Calculations on a S substitutional on O (S_O) in alpha-PbO2-type GeO2 with r2SCAN with HSE06 band edges (remark: further charges may be stable) yield a ZPL for capture of a valence-band hole (initial charge state 0) of 2.08 eV, a structural relaxation energy after a defect of charge 0 captures a hole of 0.93 eV, an average vibrational quantum for hole capture by a center of charge 0 of 58 meV, a lower-bound estimate of the Huang–Rhys parameter S for hole trapping in charge state 0 of 16.1, a classical energy barrier for hole capture by multiphonon emission at charge 0 of 0.35 eV and a PL band maximum ħω_max for radiative capture of a VBM hole in charge state 0 of 1.14 eV. Calculations on an Al substitutional on Ge (Al_Ge) in cubic pyrochlore Y2Ge2O7 with r2SCAN with HSE06 band edges (remark: further charges may be stable) yield a zero-phonon line energy E_ZPL for capture of an electron by the defect with charge 0 of 4.21 eV, a reorganization energy for electron capture by the q = 0 defect of 1.16 eV, an average vibrational quantum for electron capture by a centre of charge 0 of 58 meV, a lower-bound estimate of the Huang–Rhys parameter S for electron trapping in charge state 0 of 19.9, a classical CC-diagram barrier to nonradiative electron trapping by a defect of charge 0 of 2.01 eV and a luminescence peak if a centre of charge 0 captures an electron radiatively of 3.05 eV. Calculations on As on Ga's site in GaAl3As4 (P-43m) with r2SCAN with HSE06 band edges yield a ZPL for capture of a valence-band hole (initial charge state 0) of 0.98 eV, a structural relaxation energy after a defect of charge 0 captures a hole of 0.10 eV, a PL band maximum ħω_max for radiative capture of a VBM hole in charge state 0 of 0.87 eV and a PL FWHM (300 K, hole capture, initial charge 0) of 0.17 eV. With r2SCAN with HSE06 band edges, we obtain for a Cl substitutional on O (Cl_O) in Rh2ZnO4 spinel a ZPL for capture of a valence-band hole (initial charge state 0) of 2.27 eV, a structural relaxation energy after a defect of charge 0 captures a hole of 0.14 eV, a PL band maximum ħω_max for radiative capture of a VBM hole in charge state 0 of 2.13 eV and a PL FWHM (300 K, hole capture, initial charge 0) of 0.20 eV. Calculations on a Sb substitutional on Ge (Sb_Ge) in CdCu2GeTeS3 (Cm, No. 8) with r2SCAN with HSE06 band edges yield a ZPL for capture of a valence-band hole (initial charge state 0) of 0.69 eV, a structural relaxation energy after a defect of charge 0 captures a hole of 0.19 eV, an average vibrational quantum for hole capture by a center of charge 0 of 20 meV, a lower-bound estimate of the Huang–Rhys parameter S for hole trapping in charge state 0 of 9.3, a classical energy barrier for hole capture by multiphonon emission at charge 0 of 0.33 eV and a PL band maximum ħω_max for radiative capture of a VBM hole in charge state 0 of 0.50 eV. With r2SCAN with HSE06 band edges, we obtain for interstitial F in SrSnF6 (Fm-3m) a zero-phonon line energy E_ZPL for capture of an electron by the defect with charge 0 of 5.16 eV. With r2SCAN with HSE06 band edges, we obtain for a F substitutional on O (F_O) in ordered Ge0.25Si0.75O2 (P3_221, No. 154) (Wyckoff 6c, x = 0.06, y = 0.85, z = 0.56) (remark: further charges may be stable) a ZPL for capture of a valence-band hole (initial charge state -1) of 4.21 eV, a structural relaxation energy after a defect of charge -1 captures a hole of 2.36 eV, an average vibrational quantum for hole capture by a center of charge -1 of 50 meV, a lower-bound estimate of the Huang–Rhys parameter S for hole trapping in charge state -1 of 47.3, a classical energy barrier for hole capture by multiphonon emission at charge -1 of 0.37 eV and a PL band maximum ħω_max for radiative capture of a VBM hole in charge state -1 of 1.86 eV. With r2SCAN with HSE06 band edges, we obtain for a Co substitutional on In (Co_In) in bixbyite In2O3 (8a (0, 0, 0)) (remark: further charges may be stable) a ZPL for capture of a valence-band hole (initial charge state 0) of 1.48 eV, a structural relaxation energy after a defect of charge 0 captures a hole of 0.40 eV, an average vibrational quantum for hole capture by a center of charge 0 of 66 meV, a lower-bound estimate of the Huang–Rhys parameter S for hole trapping in charge state 0 of 6.1, a classical energy barrier for hole capture by multiphonon emission at charge 0 of 0.72 eV and a PL band maximum ħω_max for radiative capture of a VBM hole in charge state 0 of 1.08 eV. Calculations on a vacant Bi site (Va_Bi) in RuBiSe (P2_1/c, No. 14) with r2SCAN with HSE06 band edges yield a ZPL for capture of a valence-band hole (initial charge state -1) of 0.65 eV, a structural relaxation energy after a defect of charge -1 captures a hole of 0.06 eV, a PL band maximum ħω_max for radiative capture of a VBM hole in charge state -1 of 0.59 eV and a PL FWHM (300 K, hole capture, initial charge -1) of 0.13 eV. With r2SCAN with HSE06 band edges, we obtain for antisite N on the In sublattice (N_In) in ordered In0.5Al0.5N (Pmc2_1, No. 26) a zero-phonon line energy E_ZPL for capture of an electron by the defect with charge +1 of 1.26 eV, a reorganization energy for electron capture by the q = +1 defect of 0.67 eV, an average vibrational quantum for electron capture by a centre of charge +1 of 53 meV, a lower-bound estimate of the Huang–Rhys parameter S for electron trapping in charge state +1 of 12.6, a classical CC-diagram barrier to nonradiative electron trapping by a defect of charge +1 of 0.13 eV and a luminescence peak if a centre of charge +1 captures an electron radiatively of 0.60 eV. Calculations on a Mg substitutional on Al (Mg_Al) in AlPS4 (P-42c, No. 112) with r2SCAN+rVV10 with HSE06 band edges yield a zero-phonon line energy E_ZPL for capture of an electron by the defect with charge 0 of 2.53 eV, a reorganization energy for electron capture by the q = 0 defect of 0.66 eV, an average vibrational quantum for electron capture by a centre of charge 0 of 37 meV, a lower-bound estimate of the Huang–Rhys parameter S for electron trapping in charge state 0 of 17.8, a classical CC-diagram barrier to nonradiative electron trapping by a defect of charge 0 of 1.32 eV and a luminescence peak if a centre of charge 0 captures an electron radiatively of 1.87 eV. With r2SCAN with HSE06 band edges, we obtain for antisite vanadium on the Sc sublattice in zircon-type VScO4 (I4_1/amd, No. 141) (remark: further charges may be stable) a ZPL for capture of a valence-band hole (initial charge state 0) of 2.25 eV, a structural relaxation energy after a defect of charge 0 captures a hole of 0.67 eV, an average vibrational quantum for hole capture by a center of charge 0 of 92 meV, a PL band maximum ħω_max for radiative capture of a VBM hole in charge state 0 of 1.58 eV and a PL FWHM (300 K, hole capture, initial charge 0) of 0.60 eV. With r2SCAN+rVV10 with HSE06 band edges, we obtain for a Ba substitutional on Rb (Ba_Rb) in Ti2RbBr9 (P2/c, No. 13) a ZPL for capture of a valence-band hole (initial charge state 0) of 1.89 eV, a structural relaxation energy after a defect of charge 0 captures a hole of 0.31 eV, an average vibrational quantum for hole capture by a center of charge 0 of 30 meV, a lower-bound estimate of the Huang–Rhys parameter S for hole trapping in charge state 0 of 10.2, a classical energy barrier for hole capture by multiphonon emission at charge 0 of 2.03 eV and a PL band maximum ħω_max for radiative capture of a VBM hole in charge state 0 of 1.58 eV. With r2SCAN with HSE06 band edges, we obtain for a N substitutional on S (N_S) in ordered Cd0.5Zn0.5S (Pmc2_1, No. 26) (site multiplicity 2, Wyckoff letter b, coordinates 0.5, 0.35, 0.85) a zero-phonon line energy E_ZPL for capture of an electron by the defect with charge 0 of 1.91 eV, a reorganization energy for electron capture by the q = 0 defect of 0.38 eV, an average vibrational quantum for electron capture by a centre of charge 0 of 32 meV, a lower-bound estimate of the Huang–Rhys parameter S for electron trapping in charge state 0 of 11.9, a classical CC-diagram barrier to nonradiative electron trapping by a defect of charge 0 of 1.51 eV and a luminescence peak if a centre of charge 0 captures an electron radiatively of 1.52 eV. Calculations on a Si interstitial (Si_i) in Y2SiO5 (P2_1/c, No. 14) with r2SCAN with HSE06 band edges (remark: further charges may be stable) yield a ZPL for capture of a valence-band hole (initial charge state -2) of 4.84 eV, a structural relaxation energy after a defect of charge -2 captures a hole of 1.02 eV, an average vibrational quantum for hole capture by a center of charge -2 of 58 meV, a lower-bound estimate of the Huang–Rhys parameter S for hole trapping in charge state -2 of 17.4, a classical energy barrier for hole capture by multiphonon emission at charge -2 of 3.60 eV and a PL band maximum ħω_max for radiative capture of a VBM hole in charge state -2 of 3.83 eV. With HSE06, we obtain for interstitial H in HfTiO4 (P-1) (remark: further charges may be stable) a ZPL for capture of a valence-band hole (initial charge state 0) of 3.85 eV, a structural relaxation energy after a defect of charge 0 captures a hole of 0.95 eV, an average vibrational quantum for hole capture by a center of charge 0 of 84 meV, a lower-bound estimate of the Huang–Rhys parameter S for hole trapping in charge state 0 of 11.3, a classical energy barrier for hole capture by multiphonon emission at charge 0 of 2.21 eV and a PL band maximum ħω_max for radiative capture of a VBM hole in charge state 0 of 2.90 eV.